Simulation summary

According to a calculation of effective masses (r²SCAN on HSE06's structure, without spin-orbit coupling), Mg$_{4}$CuAsS$_{3}$ (space group P3m1, no. 156) has a direction-averaged effective mass of electrons or holes, whichever is heavier (r2SCAN) of 0.33 m0.